[r2SCAN+rVV10] GdAg16In15Se16S16 (space group P2): atomic volume = 25.9 A^3/atom
[PET-MAD-S 1.6 (machine-learned potential)] ordered AlP₀.₅As₀.₅ (space group P4/mmm, tetragonal): atomic volume = 17.3 A^3/atom